DFT results

monoclinic SnFe2I6 (C2/m, No. 12)
functional: r2SCAN+rVV10
largest spin moment on one atom: 3.567 μB

rhombohedral PbSc2RuO6 (R3, No. 146), biaxially strained by +1% in the (0001) plane
functional: HSE06
largest spin moment on one atom: 1.341 μB
energy relative to the unstrained cell: 2.173 meV/atom
mean in-plane stress, positive in tension: 2.741 GPa

tetragonal Rb2VCl2Br4 (I4/mmm, No. 139), ↑↑↓ spin order
functional: r2SCAN
largest spin moment on one atom: 1.029 μB
energy relative to the parallel start: 0.083 meV per V atom

orthorhombic VNbO4 (Cmm2, No. 35), (1 0 0) surface, film thickness 6.6 Å
functional: HSE06
largest spin moment on one atom: 1.186 μB

FeCl2, sheet
functional: HSEsol
largest spin moment on one atom: 3.643 μB

NaCa3RuO6 (R-3c)
functional: vdW-DF2
remark: not the ground state
largest spin moment on one atom: 1.917 μB

rhombohedral RbOsF6 (R-3m, No. 166)
functional: r2SCAN+D3(BJ)
largest spin moment on one atom: 1.672 μB

MgFeF4 (C2/c)
functional: mTASK
largest spin moment on one atom: 3.815 μB

RbCrSe2O8 (P-3), spins up-up-down
functional: PBEsol
largest spin moment on one atom: 2.698 μB
energy relative to the parallel start: -5.384 meV per Cr atom

Rb4RhO4 (C2/m)
functional: PBEsol
largest spin moment on one atom: 1.538 μB
median energy of the optical transitions: 5.183 eV

CdCl2-type CoCl2 (R-3m, No. 166), sheet, 1-layer-thick film
functional: rev-vdW-DF2
largest spin moment on one atom: 2.483 μB

NaGdSe2 (R-3m), -2.4% biaxial strain in the (0001) plane, other dimensions held
functional: HSE06
largest spin moment on one atom: 7.032 μB
energy relative to the unstrained cell: 11.13 meV/atom
mean in-plane stress, positive in tension: -2.981 GPa

rhombohedral SnB2VO6 (R-3, No. 148), uniaxial [0001] strain of -2.4%
functional: HSE06
largest spin moment on one atom: 1.000 μB
energy relative to the unstrained cell: 1.979 meV/atom
uniaxial stress, positive in tension: -2.153 GPa

triclinic ZnCrP2O7 (P1, No. 1)
functional: HSE06
largest spin moment on one atom: 3.713 μB

orthorhombic MgCoCrS4 (Imma, No. 74)
functional: MVS
largest spin moment on one atom: 3.040 μB